Calculated properties

formula & symmetry & functional & electron effective mass [m_0] \\
\hline
MgBeSi$_{2}$P$_{4}$ & I-4 & optB86b-vdW & 0.40 \\